| Compound | Symmetry | Functional | Remark | Total magnetic moment per formula unit [μB] |
|---|---|---|---|---|
| CoFe$_{14}$Ge | No. 65 | DFT (r2SCAN) | - | 38.61 |
| wurtzite AlP | P63mc | DFT (r2SCAN) | - | 0.00 |
| LaAsSe | No. 62 | r2SCAN+rVV10 | - | 0.00 |
| Dy$_{11}$S$_{16}$ | No. 18 | DFT (r2SCAN) | 4f moments left out | 0.00 |